| Formula | Space group | Theory | Result |
|---|---|---|---|
| C13H8N2O5 | No. 2 | r²SCAN+rVV10 | volume of the conventional unit cell (Z = 2) 549.4 Å³ |
| Hf1 O4 Ti1 | No. 113 | SevenNet-0 (machine-learned potential) | unit cell volume 140.5 Å³; number of atoms in the cell 12 |
| Y3Ni19B10 | C2/m | r2SCAN | unit cell volume (Z = 2) 649.0 Å³; volume per atom 10.14 Å³ |
| MgZn3S3Se | R3m | PBE | volume of the unit cell (hexagonal axes) 521.7 Å³; number of formula units Z 3; volume per atom 21.74 Å³ |
| ZrVN2 | P3m1 | MACE-MPA-0 (machine-learned potential) | cell volume V (12 atoms) 125.8 Å³ |
| Ir6 Rh5 Zn1 | No. 71 | r2SCAN | cell volume 334.6 Å³; number of atoms in the cell 24; volume per atom 13.94 Å³ |
| Li1 O8 W2 Yb1 | No. 13 | r²SCAN+D3 | volume of the unit cell 282.7 Å³; number of formula units Z 2 |
| Cl1 N1 Zr2 | No. 187 | PET-OMat-S (machine-learned potential) | unit cell volume 61.41 Å³; number of atoms in the cell 4 |
| Rb1 Se2 Y1 | No. 166 | r2SCAN | unit cell volume (hexagonal axes) 368.6 Å³; number of formula units Z 3 |
| rock-salt ZrS | Fm-3m | r2SCAN | conventional cell volume 142.6 Å³; number of formula units Z 4 |
| B2 Ba1 O6 Si1 | No. 19 | r2SCAN | conventional cell volume (Z = 4) 462.0 Å³; volume per atom 11.55 Å³ |
| Co1 Ge2 | No. 225 | r2SCAN | unit cell volume 175.7 Å³; number of formula units Z 4 |